Simulation summary

Calculations on TiTaCr4 [F-43m] (+2% biaxial strain in the (110) plane) with HSE03+SOC yield a mean density of states in a window of roughly ±0.2 eV centred on E$_{F}$ of 0.458 states/eV per atom, an energy difference ΔE with respect to the unstrained lattice of 11.07 meV atom⁻¹ and an average in-plane stress (σ$_{xx}$ + σ$_{yy}$)/2 (tensile > 0) of 6.599 GPa.
Calculations on MnCoPtAl [#216] with GGA-PBEsol yield a mean density of states in a window of roughly ±0.2 eV centred on E$_{F}$ of 0.229 states/eV per atom, a mean carrier speed at the Fermi energy of 7.070 10⁵ m/s, a spin polarisation in the vicinity of the Fermi level of 84.82 %, a Voigt–Reuss–Hill shear modulus of 83.71 GPa, a Young's modulus (Voigt–Reuss–Hill average) of 220.9 GPa and an elastic stiffness constant C$_{11}$ of 264.6 GPa.
With MS-B86bl, we obtain for Zr2RuVN4 [P3m1] a mean density of states in a window of roughly ±0.2 eV centred on E$_{F}$ of 0.563 states/eV per atom.
Calculations on ScHfTi$_{2}$O$_{4}$ [#10] (lattice fixed to that of ScHfTi$_{2}$N$_{4}$) with GGA-PBEsol yield a mean density of states in a window of roughly ±0.2 eV centred on E$_{F}$ of 0.490 states/eV per atom.